NbGaO4 (space group No. 63)
functional: r2SCAN+D3(BJ)
unit-cell volume (Z = 4): 296.6 Å³

V3WNb2C3 (space group No. 146)
functional: PET-OMat-S (machine-learned potential)
unit-cell volume (hexagonal axes): 332.5 Å³
number of formula units Z: 3
volume per atom: 12.31 Å³

LiCuAl2 (space group Fm-3m)
functional: PET-OMAD-S (machine-learned potential)
unit-cell volume (16 atoms): 213.8 Å³

TbB12 (space group Fm-3m)
functional: r²SCAN
unit-cell volume (52 atoms): 421.2 Å³

Cd5SnSeTe5 (space group No. 8)
functional: PET-OMAD-S (machine-learned potential)
unit-cell volume: 641.7 Å³
number of atoms in the cell: 24

Ga3InN4 (space group No. 38)
functional: PET-OMAD-S (machine-learned potential)
unit-cell volume: 198.3 Å³
number of formula units Z: 2

Ni12Yb2P7 (space group No. 174)
functional: r2SCAN+D3
unit-cell volume: 249.3 Å³
number of atoms in the cell: 21

Au2V (space group No. 63)
functional: RPBE
unit-cell volume: 208.0 Å³
number of atoms in the cell: 12

PdF4 (space group No. 92)
functional: r²SCAN
unit-cell volume: 267.4 Å³
number of atoms in the cell: 20

AlAgPtCu (space group No. 216)
functional: BLYP
unit-cell volume (16 atoms): 252.9 Å³
volume per atom: 15.80 Å³

SnPbO3 (space group No. 12)
functional: MACE-MPA-0 (machine-learned potential)
unit-cell volume (Z = 4): 301.4 Å³
volume per atom: 15.07 Å³

AlP2N3 (space group No. 42)
functional: rVV10
unit-cell volume: 283.4 Å³
number of atoms in the cell: 24
volume per atom: 11.81 Å³

Ru2TiHfO8 (space group No. 10)
functional: GGA-PBEsol
unit-cell volume: 131.2 Å³
number of atoms in the cell: 12

ZrNa2TeO6 (space group No. 146)
functional: r²SCAN
unit-cell volume (hexagonal axes, Z = 3): 395.4 Å³

VCu2AuSe4 (space group No. 111)
functional: PET-MAD-S 1.6 (machine-learned potential)
unit-cell volume: 185.4 Å³
number of atoms in the cell: 8

BeS (space group P63/mmc)
functional: r2SCAN+D3(BJ)
unit-cell volume (4 atoms): 48.58 Å³

PtSTe (space group No. 160)
functional: PBE+D3(BJ)
unit-cell volume (hexagonal axes, Z = 3): 184.6 Å³
volume per atom: 20.51 Å³

2H-SiC
functional: GGA-PBE
unit-cell volume (Z = 2): 42.00 Å³

WSi2 (space group P6/mmm)
functional: r²SCAN
unit-cell volume (Z = 1): 41.22 Å³
volume per atom: 13.74 Å³

SnInTe (space group No. 166)
functional: r²SCAN
unit-cell volume (hexagonal axes, 18 atoms): 667.4 Å³
volume per atom: 37.08 Å³

CuCoMo6 (space group No. 200)
functional: EAM (force field)
unit-cell volume: 123.3 Å³
number of atoms in the cell: 8
volume per atom: 15.41 Å³

TiPdAu (space group I4mm)
functional: LDA
unit-cell volume: 91.31 Å³
number of atoms in the cell: 6

Y2LuO4I (space group No. 36)
functional: HSE
unit-cell volume (32 atoms): 558.4 Å³
volume per atom: 17.45 Å³

GaNaSi (space group No. 129)
functional: r²SCAN
unit-cell volume: 124.2 Å³
number of formula units Z: 2

GaB4N4P (space group No. 160)
functional: GGA-PBEsol
unit-cell volume (hexagonal axes): 240.7 Å³
number of atoms in the cell: 30

Sn3Y2 (space group No. 63)
functional: HSE
unit-cell volume (20 atoms): 564.7 Å³
volume per atom: 28.23 Å³

BiTlCs2F6 (space group No. 164)
functional: r²SCAN
unit-cell volume: 272.3 Å³
number of atoms in the cell: 10
volume per atom: 27.23 Å³

TaTiSi4 (space group No. 38)
functional: SevenNet-0 (machine-learned potential)
unit-cell volume (12 atoms): 177.8 Å³

NiMgP2O7 (space group No. 5)
functional: r2SCAN+U
unit-cell volume: 233.0 Å³
number of atoms in the cell: 22
volume per atom: 10.59 Å³

GaIn4As2Sb3 (space group No. 160)
functional: PET-OMat-S (machine-learned potential)
unit-cell volume (hexagonal axes): 974.1 Å³
number of formula units Z: 3

Ba2CaSi4B2O14 (space group I-42m)
functional: r²SCAN
unit-cell volume (92 atoms): 1234 Å³

ScLi2O6Cl (space group No. 148)
functional: optB88-vdW
unit-cell volume (hexagonal axes): 280.3 Å³
number of atoms in the cell: 30